Simulation summary

V5Fe4Ru (space group P4/mmm) by r²SCAN => mean imaginary dielectric constant ε₂ due to interband transitions at wavelengths of 800 to 2500 nm 33
Ca3Ag2Au (space group P4/mmm) by r²SCAN => bare conduction-electron plasma energy Ep 6.14 eV, lowest plasmon excitation energy 10.33 eV, −Re(ε)/Im(ε) at a wavelength of 633 nm 0.98, solar absorptance of an opaque sample 29 %, visible light transmittance of a 10 nm film 51 %, bandwidth of hyperbolic dispersion 0.00 eV
TlScS2 (space group R-3m) by r²SCAN => electron effective mass 0.81 mₑ
Pt2ZnGa2 (space group P-3m1) by PET-OMat-S (machine-learned potential) (remark: without LO-TO splitting) => highest phonon wavenumber at q = 0 (without LO–TO splitting) 207 cm^-1